Computed values

| Crystal | Symmetry | Functional | Remark | Result |
|---|---|---|---|---|
| BiVI5Br | Cc | r2SCAN+rVV10 | - | magnetic moment per formula unit 2.0 μB |
| nickel tin fluoride (NiSnF₆) | #12 | r2SCAN+U | - | total magnetic moment 0.00 μB/formula unit |
| Lu2Mg3O6 | C2/m | PBE0 | - | total spin moment 0.00 μB/formula unit |
| ThMnNi4 | Cmmm | r2SCAN | - | total magnetic moment 4.6 μB/formula unit |
| Ni3AuN | Pm-3m | r2SCAN | - | magnetic moment per formula unit 0.87 μB |
| chromium germanide (Cr₅Ge₃) | #140 | r2SCANh | in its own antiferromagnetic order | total spin moment per formula unit 0.00 μB |
| CsPt2Sn2 | P-3m1 | r2SCAN | - | net magnetic moment 0.00 μB per formula unit |
| rubidium copper vanadium oxide (Rb₂CuVO₄) | #36 | r2SCAN | - | total magnetic moment 0.00 μB/formula unit |
| zirconium niobium carbide (ZrNb₂C₂) | #12 | r2SCAN | - | magnetic moment per formula unit 0.00 μB |
| calcium selenite | #4 | r2SCAN | - | net magnetic moment 0.00 μB per formula unit |
| magnesium nickel hydride (MgNiH₃) | #221 | PBEsol | - | magnetic moment per formula unit 0.00 μB |
| nickel gallium germanide (Ni₄Ga₃Ge₄) | #160 | LDA | - | net magnetic moment 0.00 μB per formula unit |
| neptunium triiodide | #176 | LDA | not the ground state | net magnetic moment 4.0 μB per formula unit |
| Li-Mg-Ga compound LiMg₂Ga₄ | #139 | r2SCAN | - | magnetic moment 0.00 μB per formula unit |
| D019 Fe3Sn | P63/mmc | HSE12s | doubtful: the cells may be in different spin or electronic states, so their differences needn't come from the stated change | total magnetization per formula unit 9.29 Bohr magnetons |
| Sc-Zr-Pt compound Sc₂Zr₃Pt₃ | #193 | r2SCAN | - | total magnetic moment per formula unit 0.00 μB |
| La2Ti2O7 | P21 | r2SCANh | - | magnetic moment per formula unit 0.00 μB |
| Hf-Mn-In compound Hf₃Mn₂In | #123 | r2SCAN | - | total magnetic moment 0.00 μB per formula unit |
| lithium iridium sulfide (LiIrS₂) | #62 | r2SCAN+rVV10 | - | net moment per formula unit 0.00 μB |
| Ba₂BrCuO₂ | #160 | r2SCAN+rVV10 | - | total magnetic moment per formula unit 0.00 μB |
| Cs2KBiBr6 | P21/c | r2SCAN+rVV10 | - | total magnetization per formula unit 0.00 Bohr magnetons |
| Ta-Mo-Mn compound Ta₃MoMn₄ | #229 | r2SCAN | - | magnetic moment 0.00 μB/formula unit |
| boron trioxide | #15 | r2SCAN | - | net magnetic moment 0.00 μB per formula unit |
| mercury manganese technetium fluoride (Hg₂MnTcF₁₂) | #12 | rev-vdW-DF2 | doubtful: the cell isn't fully relaxed; another spin order may be lower | total spin moment 2.79 μB per formula unit |